Calculated properties

When SrPtSb2 (Cmcm, orthorhombic) is calculated with r²SCAN+rVV10, the incompressibility is 71 GPa. When Sn2Si8GeC (Cm, monoclinic) is calculated with r2SCAN, the mean C NN distance is 1.922 Å and the mean Ge NN distance is 2.325 Å. We ran r2SCAN on a (20-1) slab of Bi3In5S12 (C2/m, monoclinic) (outermost layer a half-occupied layer of In, subsurface 2 S, from the bulk band edges) and found that its surface electron affinity χ is 5.2 eV. We ran PBEsol on BAl4As4Sb (Imm2, orthorhombic) (remark: without LO-TO splitting) and found that its ω_max(Γ) is 552 cm⁻¹. We ran OFR2 on Ba3CaRu2S9 (P-3m1, trigonal) and found that its atomic volume is 23 Å³ per atom. We ran r2SCAN on Ca5Rh12Ga7 (R-3m, rhombohedral) and found that its Ca 3d PDOS at EF (states/eV/Ca atom) is 0.20, its Rh 4d PDOS at EF (states/eV/Rh atom) is 0.69, its Ga 4s PDOS at EF (states/eV/Ga atom) is 0.064 and its Ga 4p PDOS at EF (states/eV/Ga atom) is 0.34. When BaPdAgSb2 (P4/nmm, tetragonal) is calculated with r²SCAN+rVV10, the bare conduction-electron plasma energy Ep is 3.94 eV, the smallest principal Drude plasma energy ħω_p is 2.72 eV, the lowest plasmon energy ħω_pl is 11.59 eV, the −ε1/ε2 at 633 nm is 0.29, the solar absorptance at zero transmittance is 43 % and the visible transmittance T_vis at a film thickness of 10 nm is 50 %. When La3Pd4Ge4 (Immm) is calculated with r2SCAN, the rms displacement of La along the a axis at 298 K is 0.091 Å, the root mean square displacement (RMSD) of La along the crystallographic b axis at 298 K is 0.094 Å, the root-mean-square displacement of lanthanum along the c axis at 298 K is 0.097 Å, the rms displacement of Pd along the a axis at 298 K is 0.115 Å, the root mean square displacement (RMSD) of Pd along the crystallographic b axis at 298 K is 0.103 Å and the root-mean-square displacement of palladium along the c axis at 298 K is 0.096 Å. When a Mg atom occupying a Ga lattice site in Na2Ga2GeO6 (C2/m, monoclinic) is calculated with r²SCAN with HSE06 band edges (remark: further charges may be stable), the no. of unpaired electrons for defect charge 0 is 1 and the no. of unpaired electrons for defect charge -1 is 0.00. We ran r2SCAN on SrCa2Pt9 (R-3m, rhombohedral) and found that its optical dielectric constant (real part, 633 nm) is -9.6 and its imaginary part of the relative permittivity at 633 nm is 24. When the (11-20) surface of SrPb2Te3 (P-3m1) (9.2 Å film) is calculated with r²SCAN+rVV10, the E_vac − E_VBM is 4.8 eV. When pirquitasite (silver zinc tin sulfide) (I-4, tetragonal) is calculated with HSE06, the formation energy per atom is -0.5 eV/atom. When NiInNbS3 (Cmcm, orthorhombic) is calculated with r2SCAN, the elastic stiffness C11 is 137 GPa, the elastic stiffness C12 is 27.0 GPa, the elastic stiffness C13 is 20.5 GPa, the elastic stiffness C22 is 49.4 GPa, the elastic stiffness C23 is 12.9 GPa and the elastic stiffness C33 is 175 GPa. We ran r²SCAN+rVV10 on R-3m CaCN2(01-12) on Fd-3m Si(110), fit 2 and found that its work of separation W_sep is 1.11 J/m2, its shortest interatomic distance across the interface is 2.00 Å and its dipole-induced potential shift at the interface is -3.16 eV. We ran HSE06 on AgAuF3 (Pmmn) and found that its magnitude of the largest Au magnetic moment within atomic spheres is 0.43 μB. When MgRu4Si3 (P4/mmm) is calculated with r2SCAN, the wavelength of the dip in R(λ) is 710 nm and the dip reflectivity R_dip is 20 %.